At the HSE06 level, Sc3AsS2 (C2/m) shows a unit cell volume of 221.4 Å³ and a number of atoms in the cell of 12.